Simulation summary

According to DFT (LDA), Ti4TaN4 (I4/m) has a V/N of 10.2 Å3/atom.
At the r2SCAN+rVV10 with HSE06 band edges level, Si_Al in Al4SnSe7 (Pc) (Wyckoff site 2a, (x, y, z) = (0, 0.06, 0), atomic chemical potentials minimizing the defect formation energy) (remark: further charges may be stable) shows an E_form at the VBM (q = +1) of -1.02 eV and an E_form at the VBM (q = -1) of 3.42 eV.
According to r2SCAN+U+rVV10, CuPO3F·2H2O (P2_1/c) has a maximum spin moment within an atomic sphere of 0.76 Bohr magnetons and a min E(other magnetic orders) − min E(altermagnetic orders) of -3.0 meV per magnetic atom.
At the DFT-r2SCAN level, Ba3InRuIrO9 (P63mc) shows a modulus of rigidity of 43.9 GPa, a tensile modulus of 118 GPa, a Poisson coefficient of 0.35, a ρ_calc of 7.58 g/cc, a bulk modulus of 128 GPa and an AU of 1.8.
According to DFT-r2SCAN, Ir5Pt2(0001) (R-3m) (remark: on (0001), nearest to Pt) has a H2 dissociation barrier starting from the gas-phase molecule at the r2SCAN level of 0.01 eV.
At the DFT-r2SCAN level, Ca3Au4Bi (R-3m) shows a real part of the dielectric constant at a wavelength of 633 nm of -4.0 and an imaginary part of the dielectric constant at a wavelength of 633 nm of 22.
According to DFT-PBEsol, HfRhCuSn (F-43m) has an E_form of -0.53 eV/atom.
According to r2SCAN+rVV10, Pr3Au3Bi4 (I-43d) (T = 600 K) has a lattice thermal conductivity κL of 0.82 W/m-K, an isotope-pure lattice thermal conductivity (LTC) of 0.82 W/m-K, a lattice thermal conductivity at a crystallite size of 100 nm of 0.63 W/m-K, a lattice thermal diffusivity of 0.54 mm²/s, a CV per unit volume of 1.53 MJ/(m³ K) and a heat-capacity-weighted relative anharmonic linewidth (% of phonon frequency) of 3.3.
At the DFT-r2SCAN level, InAl2GaP2Sb2 (Pm) shows a lowest zone-center optical phonon frequency (negative if imaginary) of 52.83 cm⁻¹.
At the AMSET without the carriers' screening of phonons (r2SCAN's bands fitted to HSE06's, with spin-orbit coupling) level, Mg3BiN (P6_3/mmc) (temperature: 600, bands: hse06, carriers: holes, doping: 19) shows an AMSET-predicted Seebeck coefficient α at nh = 10¹⁹ cm⁻³ and T = 600 K of 262 uV/K, a p-type PF_max (AMSET, 600 K) of 7.8 μW/(cm K²), a p-type PF_max (AMSET, best axis, 600 K) of 10.3 μW/(cm K²), a p-type power factor anisotropy at 600 K (AMSET, best-axis peak over worst-axis value at the same doping) of 3.9 and a peak p-type ZT at 600 K with an assumed lattice thermal conductivity of 0.34.
At the r2SCAN+rVV10 with HSE06 band edges level, N_S in 1T-ZrS2 (at the allowed chemical potentials that minimize its formation energy) shows a defect formation energy with EF halfway between the VBM and CBM of 1.19 eV.
At the GW (G0W0@r2SCAN) level, KBa2SrPOTe (Imm2) shows a calculated band-gap energy of 2.57 eV.
At the DFT-r2SCAN level, Mg2GaBiO6 (R3) ((10-10) biaxial strain, ε = -1.5%) shows a V/N of 10.7 Å3/atom.
At the DFT-r2SCAN level, the (101) surface of Ag2CuSbS4 (I-42m) (ending in half a plane of Cu over S) shows a surface energy γ of 0.32 J/m2.
According to DFT-r2SCAN, melt-quenched amorphous 75SnO2·16MgO·9ZnO (remark: a learned potential made the glass) has a static dielectric constant ε0 of 13.945.
According to r2SCAN+rVV10 shifted to the HSE06 gap, C40H28MnN2O6 (P-1) has a refractive index at 589 nm in a direction 37° from the a axis of 1.64, a RI at 589 nm (34° from the c axis) of 1.98 and a n(589 nm) at 18° from the b axis of 2.29.
At the r2SCAN+U level, La3Co2ScO9 (P-3m1) shows an ab-plane effective electron mass of 1.1 m_0 and an electron effective mass along c of 1.0 m_0.
According to DFT-r2SCAN, Ba6Mn5OS15 (C2221) has a net magnetic moment μ of 0.00 μB per atom.
At the DFT-r2SCAN level, Hf (P6_3/mmc) shows a modulus of rigidity of 55.5 GPa, a tensile modulus of 143 GPa, a Poisson coefficient of 0.28, a ρ_calc of 13.2 g/cc, a bulk modulus of 110 GPa and an AU of 0.13. As measured, Hf (hcp, P63/mmc) has a shear modulus of 56 GPa, a Young's modulus of 141 GPa, a Poisson's ratio of 0.26, a density of 13.1 g/cm³ (293 K) and a bulk modulus of 109 GPa.
At the DFT-r2SCAN level, the a-Al2O3–LaSn interface (remark: a learned potential made the glass; this method failed a lab check: effective work function on HfO₂) shows an EWF of 3.46 eV.
At the HSEsol level, the (110) surface of TlInF3 (C2/m) (16.7 Å film) shows a calculated min. direct gap of 3.357 eV.
At the r2SCAN+rVV10 level, C15H15N3O3S (P-1) shows a distance to the convex hull of 220 meV per atom, a cohesive energy (E_coh) of 4.95 eV/atom and a ρ_calc of 1.48 g/cc.
According to r2SCAN+SOC, electrons in Ca2V2O7 (C2/m) has a S (300 K, doping 1e+18 cm⁻³) of -709 uV/K, a S (300 K, doping 1e+19 cm⁻³) of -510 uV/K, a S (300 K, doping 1e+20 cm⁻³) of -315 uV/K and a S (300 K, doping 1e+21 cm⁻³) of -143 uV/K.
According to HSE06+SOC, electrons as charge carriers in OsPS (P2_1/c) has a S (600 K, doping 1e+18 cm⁻³) of -666 uV/K, a S (600 K, doping 1e+19 cm⁻³) of -468 uV/K, a S (600 K, doping 1e+20 cm⁻³) of -279 uV/K and a S (600 K, doping 1e+21 cm⁻³) of -127 uV/K.
According to r2SCAN+rVV10, ilmenite-type TlSbO3 has a closest Sb–O contact distance of 2.00 angstrom and a closest Tl–O contact distance of 2.54 angstrom.
According to DFT-HSE06, Tb2PbTe (I4_1/amd) has a ρ_calc of 8.92 g/cc and an E_hull (compound itself excluded from the hull) of -22 meV per atom.
According to DFT-r2SCAN, NaMg2AlF8 (Cmmm) has a main component Vzz of the EFG tensor at Na of -1.77 ×10²¹ V/m², a ηQ(Na) of 0.89, an abs(CQ) for Na of 4.44 MHz, a highest-frequency Na NQR line of 2.50 MHz, a main component Vzz of the EFG tensor at Mg of 0.81 ×10²¹ V/m² and a ηQ(Mg) of 0.47.
At the DFT-r2SCAN level, Rb2Ni3Se4 (Fddd) shows a bandgap pressure coefficient αP of -9.6 meV/GPa, a calculated bandgap volume deformation potential αV of 0.19 eV, a calculated volume deformation potential of the minimum direct band gap of 0.18 eV and a bulk modulus of 20.2 GPa.
At the HSE06+SOC level, hole carriers in MoO2Cl2·H2O (Pmn2_1) shows a S (900 K, doping 1e+18 cm⁻³) of 877 uV/K, a S (900 K, doping 1e+19 cm⁻³) of 679 uV/K, a S (900 K, doping 1e+20 cm⁻³) of 480 uV/K and a S (900 K, doping 1e+21 cm⁻³) of 282 uV/K.
At the r2SCAN+SOC level, hole carriers in RbNdTe2 (R-3m) shows a maximum S²σ/τ at 300 K of 3.5 ×10¹⁰ W/(m K² s), a maximum S²σ/τ at 600 K of 9.4 ×10¹⁰ W/(m K² s) and a maximum S²σ/τ at 900 K of 16 ×10¹⁰ W/(m K² s).
According to HSE06+SOC, holes in Li4Ba3Sb4 (Immm) has a maximum S²σ/τ at 300 K of 7.1 ×10¹⁰ W/(m K² s), a maximum S²σ/τ at 600 K of 17 ×10¹⁰ W/(m K² s) and a maximum S²σ/τ at 900 K of 22 ×10¹⁰ W/(m K² s).
According to DFT-r2SCAN, PrSbO4 (P2_1/c) has a second-order elastic constant C46 of -2.9 GPa.